At the r2SCAN+rVV10 level, tetragonal MgGeP2(001) on top of cubic Li3NbO4(100) shows a minimum atom–atom distance between film and substrate of 1.73 Å.